Computed values

Calculations on TbReB4 (space group Pbam) with DFT-r2SCAN yield a stiffness coefficient c11 of 520 GPa, a stiffness coefficient c12 of 101 GPa, a stiffness coefficient c13 of 109 GPa, a stiffness coefficient c22 of 521 GPa, a stiffness coefficient c23 of 114 GPa and a stiffness coefficient c33 of 478 GPa.
With DFT-r2SCAN, we obtain for V2Ni3Si (space group R-3m) a stiffness coefficient c11 of 366 GPa, a stiffness coefficient c12 of 104 GPa, a stiffness coefficient c13 of 109 GPa, a stiffness coefficient c33 of 414 GPa, a stiffness coefficient c44 of 119 GPa and a stiffness coefficient c14 of 7.7 GPa.
Calculations on SrCaV2O6 (space group Pmc2_1) with r2SCAN+U yield a stiffness coefficient c11 of 255 GPa, a stiffness coefficient c12 of 122 GPa, a stiffness coefficient c13 of 134 GPa, a stiffness coefficient c22 of 312 GPa, a stiffness coefficient c23 of 107 GPa and a stiffness coefficient c33 of 312 GPa.
With r2SCAN+rVV10, we obtain for Ba2TaAs3 (space group Cmcm) a stiffness coefficient c11 of 82.1 GPa, a stiffness coefficient c12 of 32.8 GPa, a stiffness coefficient c13 of 47.0 GPa, a stiffness coefficient c22 of 104 GPa, a stiffness coefficient c23 of 35.6 GPa and a stiffness coefficient c33 of 62.2 GPa.
Calculations on SrBOF3 (space group P2_1/c) with DFT-r2SCAN yield a stiffness coefficient c11 of 84.6 GPa, a stiffness coefficient c12 of 21.8 GPa, a stiffness coefficient c13 of 39.1 GPa, a stiffness coefficient c22 of 70.8 GPa, a stiffness coefficient c23 of 58.2 GPa and a stiffness coefficient c33 of 188 GPa.
Calculations on Na3AlSe3 (space group P21/c) with r2SCAN+rVV10 yield a stiffness coefficient c46 of 3.5 GPa.
Calculations on Sn3Te4 (space group C2/m) with r2SCAN+rVV10 yield a stiffness coefficient c11 of 59.7 GPa, a stiffness coefficient c12 of 27.1 GPa, a stiffness coefficient c13 of 24.4 GPa, a stiffness coefficient c22 of 63.4 GPa, a stiffness coefficient c23 of 24.7 GPa and a stiffness coefficient c33 of 37.1 GPa.
Calculations on Y2Rh2CuSi3 (space group Amm2) with DFT-r2SCAN yield a stiffness coefficient c44 of 81.6 GPa, a stiffness coefficient c55 of 85.9 GPa and a stiffness coefficient c66 of 113 GPa.
Calculations on BaY(BO3)2 (space group R-3) with DFT-r2SCAN yield a stiffness coefficient c11 of 154 GPa, a stiffness coefficient c12 of 64.6 GPa, a stiffness coefficient c13 of 58.7 GPa, a stiffness coefficient c33 of 76.0 GPa, a stiffness coefficient c44 of 23.2 GPa and a stiffness coefficient c14 of 12.3 GPa.
With DFT-r2SCAN, we obtain for Hf2NiSb (space group P2_1/m) a stiffness coefficient c11 of 231 GPa, a stiffness coefficient c12 of 78.0 GPa, a stiffness coefficient c13 of 97.5 GPa, a stiffness coefficient c22 of 220 GPa, a stiffness coefficient c23 of 115 GPa and a stiffness coefficient c33 of 195 GPa.
With DFT-r2SCAN, we obtain for La2NiIn8 (space group P4/mmm) a stiffness coefficient c11 of 106 GPa, a stiffness coefficient c12 of 38.5 GPa, a stiffness coefficient c13 of 38.6 GPa, a stiffness coefficient c33 of 108 GPa, a stiffness coefficient c44 of 24.8 GPa and a stiffness coefficient c66 of 39.1 GPa.
Calculations on Ba(O2)F3 (space group P-1) with r2SCAN+rVV10 yield a stiffness coefficient c44 of 3.1 GPa, a stiffness coefficient c55 of 7.5 GPa, a stiffness coefficient c66 of 22.7 GPa, a stiffness coefficient c14 of 1.6 GPa, a stiffness coefficient c15 of 0.3 GPa and a stiffness coefficient c16 of -1.8 GPa.
With DFT-r2SCAN, we obtain for MgNi2IrB (space group P4/mmm) a stiffness coefficient c11 of 348 GPa, a stiffness coefficient c12 of 87.8 GPa, a stiffness coefficient c13 of 88.1 GPa, a stiffness coefficient c33 of 497 GPa, a stiffness coefficient c44 of 70.3 GPa and a stiffness coefficient c66 of 56.3 GPa.
Calculations on TaNb2Ru3 (space group Pmma) with DFT-r2SCAN yield a stiffness coefficient c44 of 64.2 GPa, a stiffness coefficient c55 of 110 GPa and a stiffness coefficient c66 of 76.5 GPa.
With DFT-r2SCAN, we obtain for Co2SbTe3 (space group Pm) a stiffness coefficient c44 of 44.3 GPa, a stiffness coefficient c55 of 70.8 GPa, a stiffness coefficient c66 of 51.0 GPa, a stiffness coefficient c15 of 2.0 GPa, a stiffness coefficient c25 of -2.5 GPa and a stiffness coefficient c35 of 2.8 GPa.
With DFT-r2SCAN, we obtain for BaCu2SnS4 (space group C2) a stiffness coefficient c44 of 18.3 GPa, a stiffness coefficient c55 of 12.3 GPa, a stiffness coefficient c66 of 26.4 GPa, a stiffness coefficient c15 of -1.6 GPa, a stiffness coefficient c25 of -4.5 GPa and a stiffness coefficient c35 of -0.2 GPa.
With DFT-r2SCAN, we obtain for Sr2Pd6AlAs (space group R-3m) a stiffness coefficient c11 of 139 GPa, a stiffness coefficient c12 of 68.0 GPa, a stiffness coefficient c13 of 75.2 GPa, a stiffness coefficient c33 of 100 GPa, a stiffness coefficient c44 of 14.1 GPa and a stiffness coefficient c14 of -8.6 GPa.
With DFT-r2SCAN, we obtain for Tl2Cu2SnS4 (space group Ibam) a stiffness coefficient c11 of 55.0 GPa, a stiffness coefficient c12 of 35.0 GPa, a stiffness coefficient c13 of 33.8 GPa, a stiffness coefficient c22 of 52.9 GPa, a stiffness coefficient c23 of 21.3 GPa and a stiffness coefficient c33 of 58.5 GPa.
With DFT-r2SCAN, we obtain for Sc4ZrAl2 (space group R-3m) a stiffness coefficient c11 of 130 GPa, a stiffness coefficient c12 of 66.0 GPa, a stiffness coefficient c13 of 33.4 GPa, a stiffness coefficient c33 of 114 GPa, a stiffness coefficient c44 of 49.3 GPa and a stiffness coefficient c14 of 19.2 GPa.
Calculations on CuGa5S8 (space group C2) with DFT-r2SCAN yield a stiffness coefficient c46 of 0.3 GPa.
Calculations on CuZrF6·4H2O (space group P2_1/c) with r2SCAN+rVV10 yield a stiffness coefficient c44 of 10.8 GPa, a stiffness coefficient c55 of 27.1 GPa, a stiffness coefficient c66 of 16.6 GPa, a stiffness coefficient c15 of -13.4 GPa, a stiffness coefficient c25 of -7.3 GPa and a stiffness coefficient c35 of -11.0 GPa.
Calculations on CaPtF6 (space group R-3) with DFT-r2SCAN yield a stiffness coefficient c15 of -7.5 GPa.
Calculations on C8H18O12U (space group P-1) with r2SCAN+rVV10 yield a stiffness coefficient c11 of 53.7 GPa, a stiffness coefficient c12 of 10.3 GPa, a stiffness coefficient c13 of 8.4 GPa, a stiffness coefficient c22 of 21.1 GPa, a stiffness coefficient c23 of 11.9 GPa and a stiffness coefficient c33 of 29.0 GPa.
With DFT-r2SCAN, we obtain for CrFeP (space group Pnma) a stiffness coefficient c11 of 326 GPa, a stiffness coefficient c12 of 91.8 GPa, a stiffness coefficient c13 of 82.7 GPa, a stiffness coefficient c22 of 370 GPa, a stiffness coefficient c23 of 100 GPa and a stiffness coefficient c33 of 413 GPa.